Computed values

| Compound | Symmetry | Functional | Weiss temperature θ_W [K] |
|---|---|---|---|
| monoclinic Ba₄AcIr₃O₁₂ | C2/m | r2SCAN | -27 |
| CuSO4·3H2O | Cc | r²SCAN+U | -0.39 |